First-principles data

formula, symmetry, system, theory, remark, result
amorphous Ta50Y50, -, -, r2SCAN meta-GGA, a learned potential made the glass, vibrational contribution to the entropy at 300 K 5.29 k_B per atom; zero-point vibrational energy 20.4 meV per atom
Y4IrCu3, Pmm2, -, r2SCAN meta-GGA, -, convex hull distance ΔE_hull 9 meV per atom; cohesive energy per atom 4.84 eV/atom; N(EF) 0.65 per eV per atom; γ_band 12.24 mJ/(mol K²); density 7.12 g/cm^3; E_form (SOC) -0.425 eV/atom
Ba2TaNbO6, Fm-3m, -, r2SCAN meta-GGA, -, coefficient of linear expansion at 300 K averaged over the three principal axes 6.649 ppm/°C; average Grüneisen parameter at 300 K 1.521; isobaric heat capacity at 300 K 206.9 J/(mol K); absolute entropy at 298.15 K 223.8 J/(mol K)
PtPdSi2, Fm-3m, -, PBEsol+DMFT, -, Sommerfeld coefficient γ 3.056 mJ/(mol K²)
Al3 Rh1 Sc3 Sn2, P-62m, -, PBEsol+DMFT, -, Sommerfeld coefficient γ 6.966 mJ/(mol K²)
Nb2AsP, Pc, -, PET-OMAD-S (machine-learned potential), -, coefficient of linear expansion at 300 K averaged over the three principal axes 7.219 ppm/°C; average Grüneisen parameter at 300 K 1.572; isobaric heat capacity at 300 K 90.52 J/(mol K); absolute entropy at 298.15 K 103.32 J/(mol K)
Ga1 O6 Sc3, Cmc21, -, r2SCAN meta-GGA, -, phonon contribution to the entropy (T = 50 K) 6 J/(mol K); phonon contribution to the entropy (T = 100 K) 30 J/(mol K); phonon contribution to the entropy (T = 200 K) 100 J/(mol K); phonon contribution to the entropy (T = 298 K) 167 J/(mol K); phonon contribution to the entropy (T = 600 K) 315 J/(mol K); phonon contribution to the entropy (T = 1000 K) 436 J/(mol K)
amorphous Al55La23Mg22 oxynitride with 7% N, -, -, r2SCAN+rVV10, a learned potential made the glass, vibrational contribution to the entropy at 300 K 2.06 k_B per atom; zero-point vibrational energy 77.9 meV per atom
Dy1 Ga6, P4/nbm, -, r2SCAN meta-GGA, -, convex hull distance ΔE_hull 0.0 meV per atom; N(EF) 0.14 per eV per atom; γ_band 2.31 mJ/(mol K²); density 7.35 g/cm^3
FeRhIrZn, F-43m, -, r2SCAN meta-GGA, -, convex hull distance ΔE_hull 0.0 meV per atom; cohesive energy per atom 5.00 eV/atom; N(EF) 0.32 per eV per atom; γ_band 3.00 mJ/(mol K²); density 12.95 g/cm^3; E_form (SOC) -0.316 eV/atom
As1 Ca2 I1, R-3m, element: Ca, "r2SCAN, harmonic, at constant volume", -, r2SCAN harmonic phonon heat capacity at 298 K 96.0 J/(mol K)
Mg6 Pd1 Rh1, I4/mmm, -, r2SCAN meta-GGA, -, convex hull distance ΔE_hull 36 meV per atom; cohesive energy per atom 2.82 eV/atom; N(EF) 0.34 per eV per atom; γ_band 6.40 mJ/(mol K²); density 3.95 g/cm^3